Computed values

Li3Se6Sr2U (space group C2/m); HSE06; calculated VBM–CBM gap 2.23 eV
amorphous (In0.69Ga0.21Al0.1)2O3; r2SCAN+rVV10 (remark: a learned potential made the glass); density 6.19 g/cc
AlInP2(100) [zincblende (110)] covered by cubic HfO2(110); r2SCAN+rVV10; separation work 1.36 J m⁻²; minimum distance across the interface d_min 1.71 angstrom; dipole potential step across the interface -1.76 eV
AlS8Zr4 (space group F-43m); r2SCAN; Al 3p partial density of states at the Fermi level per eV per Al atom 0.062; Zr 4d partial density of states at the Fermi level per eV per Zr atom 0.82; S 3p partial density of states at the Fermi level per eV per S atom 0.086
Cl4NaOTa (space group C2); r2SCAN+rVV10; hole effective mass along the c axis 1.2 mₑ; hole effective mass along a* 11 mₑ; hole mass along the b-axis 35 mₑ
As6GaIn5 (space group P31m); PET-OMat-S (machine-learned potential); formation enthalpy -0.24 eV/atom
N2PoZr2 (0001) (space group P63/mmc); r2SCAN; specific surface energy 0.49 J m⁻²
BaInNbO5 (space group C2/c); r2SCAN shifted to the HSE06 gap; real part of the refractive index at 589 nm with the electric field 8° off the a axis 2.07; index of refraction along b at a wavelength of 589 nm 2.07; refractive index at 589 nm nearly normal to the ab plane 2.11
cubic dysprosium oxide, zirconium replacing dysprosium, site 8a at 0 0 0; r2SCAN with HSE06 band edges (remark: further charges may be stable; 4f levels left out); (+/0) charge transition level above the VBM 4.52 eV; (+/0) charge transition level below the CBM 0.96 eV
GaMoTi (space group I4/mmm); r2SCAN; C_abs/V of a small sphere in water (400–700 nm) 13 μm²/μm³; C_abs/V of a small sphere in water (700–1350 nm) 4.1 μm²/μm³
ordered Cd0.2Hg0.4Zn0.4Se (space group I-4m2), +2% biaxial strain in the (001) plane, other dimensions held; PET-OMat-S (machine-learned potential); lowest zone-centre optic mode frequency (negative when imaginary) 23.96 cm^-1
LaYAuSi3 (space group Fmmm); r2SCAN; mean interband ε″ (800–2500 nm) 21
Y2Pd4Al3 (space group Cmce); r2SCAN; density of states at the Fermi level 0.49 per eV per atom
Ca6AgGa5 (space group Cmmm); LDA (remark: doubtful: it includes the strain energy of another functional's geometry); formation enthalpy -0.46 eV/atom
Ag6Al3Sr2 (space group R-3c); r2SCAN; imaginary part of the dielectric constant due to interband transitions at 3 eV 10; imaginary part of the dielectric constant due to interband transitions at 5 eV 4.1
BaCF2O3Zn (space group P63/m), hydrogen interstitial, in the growth that favours it most; r2SCAN with HSE06 band edges; formation energy for E_F in the middle of the band gap 1.52 eV